Crystal & Symmetry & Functional & Real dielectric function ε$_1$(633 nm) & Absorptive part ε$_2$ of the complex permittivity for 633 nm light \\
\hline
WNi$_2$Pt intermetallic & #62 & r2SCAN & 14 & 40 \\
Ba$_2$RuPtGa$_6$ intermetallic & #166 & r2SCAN & 2.2 & 17 \\
Pd$_4$PtSn intermetallic & #65 & r2SCAN & -8.8 & 21 \\
YbCuPb intermetallic & #194 & r2SCAN & -1.4 & 19 \\
Ir$_2$HfIn intermetallic & #139 & r2SCAN & 14 & 14 \\
Ca$_3$Ag$_3$Al$_8$ intermetallic & #71 & r2SCAN & -3.5 & 26 \\
LaAgAuIn intermetallic & #216 & r2SCAN & -10 & 10 \\
Ta$_4$Nb$_2$W$_3$ intermetallic & #164 & r2SCAN & 0.56 & 20 \\